r2SCAN gives tetragonal Ni₄NbGe₂ (#136) an interband ε2 (0.5 eV) of 92, an interband ε2 (0.75 eV) of 55, an interband ε2 (1 eV) of 54, an interband ε2 (1.25 eV) of 34, an interband ε2 (1.5 eV) of 23 and an interband ε2 (2 eV) of 18.

r2SCAN gives orthorhombic Pd₄RhY (#65) an interband ε2 (3 eV) of 11 and an interband ε2 (5 eV) of 7.0.

r2SCAN predicts that tetragonal AlAu₄Ba₂Si₃ (#115) has an interband ε2 (3 eV) of 9.9 and an interband ε2 (5 eV) of 6.2.

r2SCAN predicts that hexagonal GaCo₂Sr (#194) has an interband ε2 (3 eV) of 9.2 and an interband ε2 (5 eV) of 4.6.

r2SCAN predicts that orthorhombic Ga₂AuCu (#44) has an interband ε2 (3 eV) of 15 and an interband ε2 (5 eV) of 5.6.

r2SCAN gives Ta7Mo (Pmmm) an interband ε2 (3 eV) of 17 and an interband ε2 (5 eV) of 15.

r2SCAN gives hexagonal Ni₃MgGe₂ (#194) an interband ε2 (0.5 eV) of 46, an interband ε2 (0.75 eV) of 31, an interband ε2 (1 eV) of 25, an interband ε2 (1.25 eV) of 26, an interband ε2 (1.5 eV) of 19 and an interband ε2 (2 eV) of 15.

r2SCAN predicts that tetragonal AuCuSc₂ (#123) has an interband ε2 (3 eV) of 7.1 and an interband ε2 (5 eV) of 8.4.

r2SCAN predicts that tetragonal Zn₂Mn (#139) has an interband ε2 (0.5 eV) of 19, an interband ε2 (0.75 eV) of 17, an interband ε2 (1 eV) of 15, an interband ε2 (1.25 eV) of 13, an interband ε2 (1.5 eV) of 15 and an interband ε2 (2 eV) of 17.

r2SCAN+rVV10 gives trigonal TaHS (#164) an interband ε2 (0.5 eV) of 9.6, an interband ε2 (0.75 eV) of 7.5, an interband ε2 (1 eV) of 7.1, an interband ε2 (1.25 eV) of 6.5, an interband ε2 (1.5 eV) of 5.9 and an interband ε2 (2 eV) of 8.3.

r2SCAN predicts that orthorhombic SnZnTi (#65) has an interband ε2 (0.5 eV) of 46, an interband ε2 (0.75 eV) of 33, an interband ε2 (1 eV) of 30, an interband ε2 (1.25 eV) of 23, an interband ε2 (1.5 eV) of 22 and an interband ε2 (2 eV) of 22.

r2SCAN gives tetragonal SnGaPd₂Ba (#129) an interband ε2 (0.5 eV) of 68, an interband ε2 (0.75 eV) of 45, an interband ε2 (1 eV) of 40, an interband ε2 (1.25 eV) of 30, an interband ε2 (1.5 eV) of 24 and an interband ε2 (2 eV) of 13.

r2SCAN gives orthorhombic CoFe₂ (#65) an interband ε2 (3 eV) of 18 and an interband ε2 (5 eV) of 5.4.

r2SCAN gives tetragonal GaZrY₂N (#123) an interband ε2 (0.5 eV) of 13, an interband ε2 (0.75 eV) of 13, an interband ε2 (1 eV) of 10, an interband ε2 (1.25 eV) of 16, an interband ε2 (1.5 eV) of 20 and an interband ε2 (2 eV) of 23.

r2SCAN gives CeFe2P2 (I4/mmm) an interband ε2 (0.5 eV) of 55, an interband ε2 (0.75 eV) of 51, an interband ε2 (1 eV) of 34, an interband ε2 (1.25 eV) of 27, an interband ε2 (1.5 eV) of 29 and an interband ε2 (2 eV) of 20.

r2SCAN predicts that MgPd2Si (Pnma) has an interband ε2 (3 eV) of 9.3 and an interband ε2 (5 eV) of 6.5.

r2SCAN gives orthorhombic AgRhZr₄ (#65) an interband ε2 (3 eV) of 14 and an interband ε2 (5 eV) of 10.

r2SCAN predicts that tetragonal Sn₄Ag₃MgCa₂ (#115) has an interband ε2 (3 eV) of 14 and an interband ε2 (5 eV) of 4.9.

r2SCAN gives orthorhombic Au₅CuMg₆ (#65) an interband ε2 (3 eV) of 3.1 and an interband ε2 (5 eV) of 2.8.

r2SCAN predicts that monoclinic In₇Au₄Mg₃ (#12) has an interband ε2 (3 eV) of 7.2 and an interband ε2 (5 eV) of 2.3.

r2SCAN gives tetragonal Zn₇PtCa₂ (#115) an interband ε2 (3 eV) of 4.5 and an interband ε2 (5 eV) of 5.2.

r2SCAN predicts that orthorhombic In₅Pd₄Ba₂ (#69) has an interband ε2 (0.5 eV) of 95, an interband ε2 (0.75 eV) of 52, an interband ε2 (1 eV) of 30, an interband ε2 (1.25 eV) of 22, an interband ε2 (1.5 eV) of 17 and an interband ε2 (2 eV) of 8.6.

r2SCAN gives hexagonal SnMg₂N (#194) an interband ε2 (0.5 eV) of 36, an interband ε2 (0.75 eV) of 7.2, an interband ε2 (1 eV) of 2.9, an interband ε2 (1.25 eV) of 1.9, an interband ε2 (1.5 eV) of 9.2 and an interband ε2 (2 eV) of 6.1.

r2SCAN gives Mg2AgZnGa (P21/m) an interband ε2 (0.5 eV) of 71, an interband ε2 (0.75 eV) of 74, an interband ε2 (1 eV) of 60, an interband ε2 (1.25 eV) of 45, an interband ε2 (1.5 eV) of 38 and an interband ε2 (2 eV) of 27.